{"compound": "yttrium manganese silicide YMn2Si2", "space_group": "#139", "method": "HSE06", "remark": "other calculations of this phase find no net moment", "total spin moment per formula unit [μB]": 7.83}
{"compound": "MnPS3", "space_group": "#12", "method": "r2SCAN+D3", "remark": "D3 may have made this false; in its own antiferromagnetic order", "total spin moment per formula unit [μB]": 0.00}
{"compound": "NbSeO4", "space_group": "P21/c", "method": "r2SCAN+rVV10", "total spin moment per formula unit [μB]": 0.00}
{"compound": "Cs2NiPdC4N4Br2", "space_group": "I4/mmm", "method": "HSE06", "remark": "another spin order may be lower", "total spin moment per formula unit [μB]": 2.00}
{"compound": "Hf2MoO6", "space_group": "P-1", "method": "HSE06", "total spin moment per formula unit [μB]": 0.00}
{"compound": "rubidium silver vanadium sulfide Rb2AgVS4", "space_group": "#70", "method": "r2SCAN", "total spin moment per formula unit [μB]": 0.00}
{"compound": "Fe-Co-Pt-Ni compound Fe3CoPt4Ni4", "space_group": "#25", "method": "PBEsol", "remark": "another spin order may be lower", "total spin moment per formula unit [μB]": 15.22}
{"compound": "Ag2Zn2SiO5", "space_group": "#2", "method": "r2SCAN", "total spin moment per formula unit [μB]": 0.00}
{"compound": "europium rhodium iridium arsenide Eu2Rh3IrAs4", "space_group": "#115", "method": "r2SCAN", "total spin moment per formula unit [μB]": 0.00}
{"compound": "TlAs2O6", "space_group": "#162", "method": "r2SCAN", "total spin moment per formula unit [μB]": 0.00}
{"compound": "lanthanum platinum arsenide LaPt3As", "space_group": "#129", "method": "r2SCAN", "total spin moment per formula unit [μB]": 0.00}
{"compound": "Ca2TeF2", "space_group": "#164", "method": "r2SCAN", "total spin moment per formula unit [μB]": 0.00}
{"compound": "beta-Zn2(SeO3)Cl2", "method": "r2SCAN+D4", "total spin moment per formula unit [μB]": 0.00}
{"compound": "RaMn2O(PO4)2", "space_group": "#5", "method": "r2SCAN+U", "total spin moment per formula unit [μB]": 8.00}
{"compound": "zirconium titanium molybdenum oxide ZrTiMoO6", "space_group": "#1", "method": "vdW-DF", "remark": "another spin order may be lower", "total spin moment per formula unit [μB]": 2.00}
{"compound": "TaNiPt", "space_group": "P21/m", "method": "r2SCAN", "total spin moment per formula unit [μB]": 0.00}